At the r2SCAN+U level, MgNiO6Si2 in C2/c, No. 15 shows a net magnetization of 0.0 μ_B/atom.

At the r2SCAN level, NbTaW in Fmm2, No. 42 shows a net magnetization of 0.0 μ_B/atom.